## Sn6S5 (C2/m)
PET-OMAD-S (machine-learned potential) results
formation energy: -0.36 eV/atom